[HSE06, with the vacuum from r2SCAN+rVV10] BiIO6 (R3), (11-26) surface plane: surface HSE06 ionization potential = 9.47 eV, HSE06 electron affinity of the most stable surface = 6.90 eV
[HSE06, as a correction to r2SCAN+rVV10] Pb3(BO3)2 (C2/m), (001) surface plane: surface HSE06 ionization potential = 5.68 eV, surface EA (HSE06) = 1.95 eV